First-principles data

* La2Zn4ThO4S5 (space group P-4m2): r2SCAN conventional cell volume (16 atoms) 297.9 Å³
* BaSr7Si16 (space group Pm): PBEsol unit cell volume 600.4 Å³, number of formula units Z 1
* scheelite ZrGeO4: r2SCAN unit cell volume 252.1 Å³, number of atoms in the cell 24
* PAt3O4 (space group P2_1/m): r2SCAN+rVV10 unit cell volume (Z = 4) 808.0 Å³, volume per atom 25.25 Å³
* CeAsP (space group P4/nmm): PBE volume of the conventional unit cell (Z = 2) 129.9 Å³
* ordered BaTe0.25Se0.75 (space group Pm-3m): PBEsol volume of the unit cell (8 atoms) 295.6 Å³
* Rb2PdSb2 (space group Cmcm): r2SCAN unit cell volume (20 atoms) 723.8 Å³
* ordered GaSe0.25S0.75 (space group P1): rev-vdW-DF2 conventional cell volume (8 atoms) 181.2 Å³, volume per atom 22.66 Å³
* Ag3In (space group P-6m2): r2SCAN unit cell volume (Z = 1) 75.38 Å³
* ordered CdSn0.5Si0.5AsSb (space group P1): r2SCAN unit-cell volume (8 atoms) 234.1 Å³, volume per atom 29.26 Å³
* AgZn2InO4 (space group I-42m): HISS volume of the unit cell 218.1 Å³, number of atoms in the cell 16
* Cd5ZnTe6 (space group P3m1): bond-order (force field) conventional cell volume (Z = 1) 395.0 Å³, volume per atom 32.91 Å³
* YAl3InN5 (space group Imm2): r2SCAN unit-cell volume 209.4 Å³, number of formula units Z 2
* Cd3SSe2 (space group Immm): PBEsol cell volume V 256.8 Å³, number of formula units Z 2
* MgV2O6·2H2O (space group C2/m): r2SCAN+rVV10 conventional cell volume (Z = 2) 286.5 Å³
* AuPbAs (space group R3m): PET-MAD-S 1.6+D3(BJ) (machine-learned potential) unit-cell volume (hexagonal axes, 9 atoms) 284.7 Å³
* BaW4O12 (space group Im-3m): r2SCAN conventional cell volume (34 atoms) 460.7 Å³
* Y2Rh4Sn3 (space group Cmce): r2SCAN volume of the conventional unit cell 700.9 Å³, number of formula units Z 4, volume per atom 19.47 Å³
* BaSr3O4 (space group Cmmm): mBEEF volume of the unit cell (16 atoms) 295.9 Å³
* InZrRuO6 (space group P312): r2SCAN+U conventional cell volume (Z = 1) 107.8 Å³
* Cu6InP3 (space group Imm2): r2SCAN+rVV10 volume of the unit cell 288.0 Å³, number of formula units Z 2
* LiBaPd (space group Pnma): r2SCAN unit cell volume 315.0 Å³, number of atoms in the cell 12
* Sn4C3Ge (space group Pmm2): rev-vdW-DF2 cell volume V 153.1 Å³, number of atoms in the cell 8
* V2WO7 (space group P21/c): r2SCAN+U+rVV10 unit cell volume (Z = 4) 420.4 Å³